Calculated properties

* rhombohedral Sn$_4$As$_2$Se (No. 166): r2SCAN+rVV10 cell volume V (hexagonal axes) 539.1 Å³, number of formula units Z 3
* α-samarium metal (No. 166): B3LYP unit-cell volume (hexagonal axes) 318.9 Å³, number of atoms in the cell 9, volume per atom 35.43 Å³